At the r2SCAN level, HfTiCu$_2$Sn$_4$ (space group P4mm, #99) shows a hafnium electric field gradient (V$_{zz}$) of -5.64 ×10²¹ V/m², an electric field gradient asymmetry η at the hafnium nucleus of 0.00, an abs(C$_Q$) for Hf of 460 MHz, a highest-frequency Hf NQR line of 98.5 MHz, a titanium electric field gradient (V$_{zz}$) of -1.82 ×10²¹ V/m² and an electric field gradient asymmetry η at the titanium nucleus of 0.00.
According to HSE06, MgNiF4 (space group I41md) has an optical dielectric constant of 2.17, a RI of 1.47, a birefringence of 0.021, a below-gap reflectance of 0.037 and an electronic polarizability volume of 4.42 Å³ per formula unit.